DFT results

At the r²SCAN+rVV10 level, Na3Ce2ZrSe6 (C2/m, No. 12) shows a unit cell volume of 619.9 Å³, a number of formula units Z of 2 and a volume per atom of 25.83 Å³.
According to DFT-r2SCAN, ZrTiN (I4_1md, No. 109) has a unit cell volume (12 atoms) of 175.7 Å³.
According to r²SCAN+U, Bi2CuO4 (P4/ncc, No. 130) has a volume of the conventional unit cell (Z = 4) of 423.1 Å³ and a volume per atom of 15.11 Å³.
According to HSEsol, Ra2SbBr (Fm-3m) has a volume of the unit cell of 599.5 Å³ and a number of atoms in the cell of 16.
According to DFT-r2SCAN, PtGe4 (Ccce, No. 68) has a unit-cell volume of 355.4 Å³ and a number of atoms in the cell of 20.
According to DFT-r2SCAN, Mg5VRh6 (Cmmm, No. 65) has a unit-cell volume (24 atoms) of 346.9 Å³.
According to DFT-PBEsol, CsNaLiF3 (I4mm, No. 107) has a unit cell volume (12 atoms) of 184.5 Å³ and a volume per atom of 15.38 Å³.
According to r²SCAN+rVV10, Rb2BaTe2 (P-3m1, No. 164) has a volume of the unit cell (Z = 1) of 229.4 Å³.
At the DFT-r2SCAN level, MgMoO (P2_1/m, No. 11) shows a cell volume V of 896.2 Å³ and a number of atoms in the cell of 78.
According to PET-MAD-S 1.6 (machine-learned potential), Be2Zn2S3Se (P3m1, No. 156) has a cell volume V of 141.8 Å³ and a number of formula units Z of 1.
According to DFT-PBEsol, NiAs-type AuSn has a cell volume (Z = 2) of 90.11 Å³ and a volume per atom of 22.53 Å³.
At the EAM (force field) level, Mg4PdAl (I422, No. 97) shows a unit cell volume (Z = 2) of 247.0 Å³.
According to r²SCAN+rVV10, palmierite-type Sr3(PO4)2 has a volume of the conventional unit cell (hexagonal axes, 39 atoms) of 491.8 Å³ and a volume per atom of 12.61 Å³.
At the DFT-PBEsol level, Li3GdAg4 (Im-3m, No. 229) shows a conventional cell volume of 296.3 Å³, a number of formula units Z of 2 and a volume per atom of 18.52 Å³.
According to DFT-r2SCAN, Hf2In7C (R-3m, No. 166) has a volume of the conventional unit cell (hexagonal axes) of 687.9 Å³, a number of formula units Z of 3 and a volume per atom of 22.93 Å³.
According to DFT-r2SCAN, Cs3KAs2O5 (Cm, No. 8) has a cell volume V (Z = 2) of 533.5 Å³ and a volume per atom of 24.25 Å³.